Q: What does r²SCAN+rVV10 give for Sn4Pd2Sr (Cmcm, no. 63)?
A: The density is 7.91 g/cm³, the energy above competing phases is 19 meV/atom, the cohesive energy is 4.10 eV/atom and the states at Fermi level is 0.36 per eV per atom.

Task: estimate the DFT-r2SCAN result for MoSc4N4 (I4/mmm, no. 139).
Answer: density 5.03 g/cm³, energy above competing phases 560 meV/atom, cohesive energy 5.92 eV/atom and states at Fermi level 0.14 per eV per atom

Task: estimate the DFT-r2SCAN result for LuLa3O6 (P-6m2, no. 187).
Answer: density 6.50 g/cm³, energy above competing phases 178 meV/atom and cohesive energy 6.87 eV/atom

Task: estimate the DFT-HSE06 result for InMn2CuS4 (I-42m, no. 121).
Answer: density 3.957 g/cm³, mean distance to the nearest neighbour 2.388 Å, lattice constant a 5.579 Å, lattice constant c 11.23 Å and mean distance from the S site to its 4 nearest neighbours 2.422 Å